1. Mo3Mn2C in P4132: r2SCAN total spin moment 0.00 μB/formula unit
2. Na2IrO3 in C2/m: MS2 total spin moment 1.01 μB/formula unit